{"compound": "Pd5CdP", "space_group": "P4/mmm", "system": "substitutional S on the P site (S_P), 1 of 4 replaced", "method": "TM", "electronic density of states near the Fermi level (within about 0.4 eV) [states/eV per atom]": 0.391}
{"compound": "MgRh3Ge7", "space_group": "R-3c", "method": "r2SCAN", "free-carrier plasma energy without interband screening [eV]": 2.91, "smallest principal value of unscreened ħω_p [eV]": 2.35, "lowest plasmon energy ħω_pl [eV]": 18.18, "fraction of incident sunlight absorbed by an opaque specimen [%]": 45, "visible light transmission (VLT) through a 10 nm film [%]": 19, "hyperbolic window width [eV]": 0.00}
{"compound": "Ti4Zn2CN", "space_group": "P-3m1", "method": "r2SCAN", "ε2^inter(3 eV)": 13, "ε2^inter(5 eV)": 12}
{"compound": "InGaBi", "space_group": "I4mm", "method": "r2SCAN+rVV10", "absolute value of the nuclear quadrupole coupling constant of gallium [MHz]": 4.64, "max. NQR freq. (Ga) [MHz]": 2.32, "Vzz at the Bi nucleus [×10²¹ V/m²]": -21.3, "bismuth electric field gradient (EFG) asymmetry parameter": 0.00, "absolute value of the nuclear quadrupole coupling constant of bismuth [MHz]": 218, "max. NQR freq. (Bi) [MHz]": 36.3}
{"compound": "NdPd2Si2", "space_group": "I4/mmm", "method": "r2SCAN", "single-axis rms displacement u_rms (Nd, 298 K) [Å]": 0.073, "single-axis rms displacement u_rms (Pd, 298 K) [Å]": 0.082, "single-axis rms displacement u_rms (Si, 298 K) [Å]": 0.077}
{"compound": "interface of InAlP (In fraction 0.5625) with InAlP (In fraction 0.875) on In0.5625Al0.4375P(110)", "method": "HSE06 + SOC", "valence band offset Ev(In0.5625Al0.4375P) − Ev(In0.875Al0.125P) [eV]": -0.325, "theoretical band gap Eg of In0.5625Al0.4375P [eV]": 2.202, "theoretical band gap Eg of In0.875Al0.125P [eV]": 1.707}
{"compound": "α-YSF", "space_group": "P4/nmm", "method": "r2SCAN", "mean Bader atomic volume of yttrium [Å³]": 12.9, "mean Bader atomic volume of sulfur [Å³]": 24.2, "mean Bader atomic volume of fluorine [Å³]": 11.5}
{"compound": "Nb4Co4InGa", "space_group": "P4/m", "system": "periodic 1/1 multilayer", "method": "N12", "remark": "doubtful: it includes the strain energy of another functional's geometry", "ΔEf [eV/atom]": -0.27}